Computed values

Task: estimate the DFT-r2SCAN result for LiAuF₄ in No. 15.
Answer: averaged Li self-IFC 50 N/m, averaged Au self-IFC 574 N/m and averaged F self-IFC 152 N/m

Task: estimate the DFT-r2SCAN result for BaZnSi₃O₈ in No. 2.
Answer: averaged Ba self-IFC 91 N/m, averaged Zn self-IFC 196 N/m, averaged Si self-IFC 763 N/m and averaged O self-IFC 346 N/m

Task: estimate the r2SCAN+rVV10 result for GeTeSe in No. 71.
Answer: averaged Ge self-IFC 166 N/m, averaged Te self-IFC 96 N/m and averaged Se self-IFC 94 N/m

Q: What does DFT-r2SCAN give for Ti2Pd3 in Cmcm?
A: The averaged Ti self-IFC is 123 N/m and the averaged Pd self-IFC is 107 N/m.